First-principles data

[r2SCAN+rVV10] Ge2H12B2N2 in P2_1/c, #14, at 2 GPa: largest B–ligand distance in the first coordination shell = 1.217 Å, ΔV/V = -11.29 %
[r2SCAN] V2B3 in Cmcm, #63, +1% biaxial strain in the (001) plane: largest B–ligand distance in the first coordination shell = 1.759 Å, ε⊥ (normal to the (001) plane) = -0.351 %